Simulation summary

crystal; symmetry; method; remark; result
monoclinic Ca3Zn2Sb4; No. 12; r2SCAN+rVV10; -; "distance to the convex hull 117 meV per atom; cohesive energy per atom 3.05 eV per atom; density of states at the Fermi level 0.39 per eV per atom; Sommerfeld constant without mass enhancement 8.28 mJ/(mol K²); density ρ 5.11 g/cm³; formation energy per atom including spin-orbit coupling -0.702 eV per atom"
tetragonal BaNbRhAs2; No. 119; r2SCAN meta-GGA; -; "distance to the convex hull 25 meV per atom; cohesive energy per atom 4.86 eV per atom; density of states at the Fermi level 0.57 per eV per atom; Sommerfeld constant without mass enhancement 6.65 mJ/(mol K²); density ρ 7.03 g/cm³"
monoclinic Ni2IrTe4; No. 12; r2SCAN meta-GGA; -; "distance to the convex hull 84 meV per atom; cohesive energy per atom 3.82 eV per atom; density of states at the Fermi level 0.52 per eV per atom; Sommerfeld constant without mass enhancement 8.54 mJ/(mol K²); density ρ 9.23 g/cm³; formation energy per atom including spin-orbit coupling -0.164 eV per atom"
HfGe2O6; C2/c; r2SCAN, harmonic; -; "upper-to-lower edge frequency ratio of the lowest phonon band gap (r2SCAN, 1 if no gap) 1.02; zero-point energy (ZPE) calculated with r2SCAN 75.2 meV per atom; DFT (r2SCAN) vibrational entropy at T = 298 K 176.4 J/(mol K)"
orthorhombic Yb3SiO; No. 62; r2SCAN meta-GGA; -; "distance to the convex hull 0.0 meV per atom; cohesive energy per atom 4.35 eV per atom; density of states at the Fermi level 0.35 per eV per atom; Sommerfeld constant without mass enhancement 4.10 mJ/(mol K²); density ρ 9.33 g/cm³; formation energy per atom including spin-orbit coupling -1.630 eV per atom"
rhombohedral Zr2Ti3Al; No. 166; PBEsol+DMFT; -; electronic heat capacity coefficient 28.038 mJ/(mol K²)
orthorhombic BaMgSi; No. 62; r2SCAN meta-GGA; -; "lowest zone-centre optic mode frequency (negative when imaginary) 60.59 cm⁻¹; average linear thermal expansion coefficient at room temperature 20.88 ppm/°C; average Grüneisen parameter at room temperature 1.335; isobaric heat capacity at room temperature 72.39 J/(mol K); S(298.15 K) 105.63 J/(mol K)"
Ti2Cr2N3; Fmmm; PBEsol+DMFT; -; electronic heat capacity coefficient 26.628 mJ/(mol K²)
a-Ta–Nb–O (26.3 at.% Ta, 2.3 at.% Nb and 71.4 at.% O); -; r2SCAN+rVV10; a learned potential made the glass; "vibrational entropy at 300 K 2.44 k_B per atom; zero-point energy 71.8 meV per atom"
monoclinic CuNiFe4O8; No. 12; r2SCAN+U; -; "heat capacity C_v at 50 K 25 J/(mol K); heat capacity C_v at 100 K 97 J/(mol K); heat capacity C_v at 200 K 211 J/(mol K); heat capacity C_v at 298 K 270 J/(mol K); heat capacity C_v at 600 K 325 J/(mol K); heat capacity C_v at 1000 K 340 J/(mol K)"
cubic Ti6AuGa; No. 200; r2SCAN meta-GGA; -; "distance to the convex hull 0.0 meV per atom; cohesive energy per atom 4.66 eV per atom; density of states at the Fermi level 1.00 per eV per atom; Sommerfeld constant without mass enhancement 18.88 mJ/(mol K²); density ρ 7.04 g/cm³; formation energy per atom including spin-orbit coupling -0.386 eV per atom"
trigonal ordered VS1.5Se0.5; No. 156; PBEsol+DMFT; -; electronic heat capacity coefficient 12.468 mJ/(mol K²)
orthorhombic La3Au2Ga3; No. 63; r2SCAN meta-GGA; -; "distance to the convex hull 57 meV per atom; cohesive energy per atom 4.21 eV per atom; density of states at the Fermi level 0.74 per eV per atom; Sommerfeld constant without mass enhancement 14.08 mJ/(mol K²); density ρ 8.53 g/cm³; formation energy per atom including spin-orbit coupling -0.834 eV per atom"
tetragonal YSc2Cu3; No. 123; r2SCAN meta-GGA; -; "distance to the convex hull 16 meV per atom; cohesive energy per atom 4.22 eV per atom; density of states at the Fermi level 0.60 per eV per atom; Sommerfeld constant without mass enhancement 8.46 mJ/(mol K²); density ρ 5.64 g/cm³"
T2-MgAl2C2; -; PET-OMAD-S (machine-learned potential); -; S(298.15 K) 72.15 J/(mol K)
orthorhombic BaRh3Pb6; No. 63; r2SCAN meta-GGA; -; "distance to the convex hull 0.0 meV per atom; cohesive energy per atom 3.86 eV per atom; density of states at the Fermi level 0.42 per eV per atom; Sommerfeld constant without mass enhancement 10.0 mJ/(mol K²); density ρ 10.88 g/cm³; formation energy per atom including spin-orbit coupling -0.321 eV per atom"